Simulation summary

Calculations on ScSe (No. 63) with r2SCAN+rVV10 yield an unscreened intraband plasma energy of 3.19 eV, a smallest principal value of unscreened ħω_p of 1.63 eV, a lowest plasmon frequency of 2.34 eV, a width of the transparent window on the high-energy side of the plasmon of 0.00 eV, a −Re(ε)/Im(ε) at a wavelength of 633 nm of 0.39 and a solar absorptance at zero transmittance of 58 %.
Calculations on NaInGeO4 (No. 62) with DFT-HSE06 yield a calculated VBM–CBM gap of 4.06 eV.
Calculations on Tl3TeS3 (No. 12) with r2SCAN+rVV10 yield a density of states at the Fermi energy of 0.081 per eV per atom.
With r2SCAN + spin-orbit coupling, we obtain for AgZn3InS5 (No. 1) an intrinsic σ/τ at 900 K of 0.00013 ×10¹⁸ per Ω m s.
With DFT-PBEsol, we obtain for the (110) surface of Ni4Cu (I4/m) (7.8 Å film) an E_surf of 2.86 J/m².
With DFT-r2SCAN, we obtain for Hf2RhAu (P4/mmm) an asymmetry parameter of the electric field gradient at Hf of 0.00 and an asymmetry parameter of the electric field gradient at Rh of 0.00.
Calculations on C14H11N3O5 (No. 2) with r2SCAN+rVV10 shifted to the HSE06 gap yield an E_onset (direct absorption, α = 1/μm) of 2.92 eV, a calculated offset of the absorption onset above the band gap of 0.07 eV, an E_onset (direct absorption, α = 10/μm) of 2.92 eV, an α_dir(589 nm) of 0.00 per μm and a η_max of an ideal 0.5 μm thick solar cell (direct transitions only) of 5.3 %.
With DFT-HSE06, we obtain for SrCuSi (No. 194) a lowest optical-branch frequency at the BZ center (negative for an imaginary mode) of 82.58 1/cm.
With r2SCAN+rVV10, we obtain for K2NaLiTe2 (No. 72) a magnitude of CQ(Na) of 0.780 MHz, a highest Na NQR frequency of 0.419 MHz, a Vzz at the Li nucleus of -0.017 ×10²¹ V/m², an asymmetry parameter of the electric field gradient at Li of 0.56, a magnitude of CQ(Li) of 0.016 MHz and a highest Li NQR frequency of 0.009 MHz.
Calculations on the (110) gamma′-Fe4N surface (No. 221) (terminated by a half layer of Fe over Fe2N) with DFT-r2SCAN yield an E_surf of 2.15 J/m².
Calculations on the (110) LiWRu2 surface (No. 225) with DFT-r2SCAN yield a workfunction of 4.36 eV.
Calculations on La3NiAl3Sn2 (No. 189) with DFT-r2SCAN yield an imaginary part of the interband dielectric function at 3 eV of 19 and an imaginary part of the interband dielectric function at 5 eV of 7.1.
Calculations on PbInMoF6 (No. 163) with r2SCAN+U yield a me* (∥ ab) of 1.1 m_0 and an electron m* (∥ c) of 1.2 m_0.
With r2SCAN+U, we obtain for CuCoO3 (R-3) an average Bader volume of Cu of 7.8 Å^3, an average Bader volume of Co of 7.0 Å^3 and an average Bader volume of O of 10.1 Å^3.
With DFT-r2SCAN, we obtain for Y2NiAl8 (No. 123) a perceptual lightness L* of 80, a CIE 1976 a* coordinate of -1, a b* of -2 and a chroma C* of 2.
Calculations on stannite Cu2ZnSiTe4 (No. 121) (temperature: 300) with derived from AMSET without the carriers' screening of phonons (r2SCAN's bands fitted to HSE06's, with spin-orbit coupling), and from the phonons' Boltzmann equation (r2SCAN) yield a figure of merit zT at 600 K and optimal hole doping, with κl scaled from its 300 K value of 0.37.
Calculations on the (111) L12 Pt3Zn surface (No. 221) (terminated by Pt3Zn over Pt3Zn) with DFT-r2SCAN yield a workfunction of 5.19 eV.
With DFT-r2SCAN, we obtain for Zn2SSe (No. 156) (uniaxial ε_[0001] = +2.25%, ε⊥ = 0) a calculated VBM–CBM gap of 1.92 eV.
With SOGGA, we obtain for SrMgSb (No. 139) (under 4 GPa pressure) (remark: without LO-TO splitting) a highest Γ-point phonon frequency of 256 1/cm.
Calculations on Ta2CrMn8Al (No. 8) with DFT-r2SCAN yield an absolute local spin moment on Ta including SOC of 0.17 μ_B and an absolute local spin moment on Cr including SOC of 3.13 μ_B.
Calculations on CO2 (C2) with DFT-HSE06 yield a calculated VBM–CBM gap of 6.30 eV.
Calculations on Pt3Se4Te2 (Cm) (at 3 GPa) with rev-vdW-DF2 yield an electronic density of states near the Fermi level (within about 0.2 eV) of 0.345 states/eV per atom.
Calculations on La3NiGa8Al2 (Pmmm) with DFT-r2SCAN yield a perceptual lightness L* of 78, a CIE 1976 a* coordinate of -1, a b* of 2 and a chroma C* of 2.
With r2SCAN+rVV10, we obtain for a-S62Sb5Si23Te10 (remark: a learned potential made the glass) a harmonic specific heat at 500 K of 0.517 kJ/(kg K) and a harmonic specific heat at 600 K of 0.527 kJ/(kg K).
Calculations on KNaGdNbO5 (P4/nmm) with DFT-r2SCAN yield an averaged K self-IFC of 33 N/m, an averaged Na self-IFC of 84 N/m, an averaged Gd self-IFC of 179 N/m, an averaged Nb self-IFC of 642 N/m and an averaged O self-IFC of 195 N/m.
With AM05, we obtain for HfIrCoAl (No. 119) a net spin moment of 0.24 μ_B/atom.
With DFT-r2SCAN, we obtain for Ti2WIn (No. 225) an atomic volume of 17.1 Å³ per atom.
Calculations on BaPTe3 (P21/c) with r2SCAN+rVV10 yield a B0 of 26 GPa.
With r2SCAN+rVV10, we obtain for (NH4)2PtCl6 (Fm-3m) a per-atom electron population of the occupied Cl(3p) states of 5.4 and a DOS-weighted average of E − E_VBM over occupied Cl 3p states of -1.68 eV.
Calculations on the (01-15) surface of MgZrO3 (R3c) with DFT-r2SCAN yield an E_surf of 1.78 J/m².
With DFT-r2SCAN, we obtain for BaLaAlO4 (I4mm) (remark: doubtful) a harmonic mean of the directional hole effective masses of 1.271 m_0.
Calculations on SrPt2InSn (No. 129) with DFT-r2SCAN yield an atomic volume of 23.2 Å³ per atom.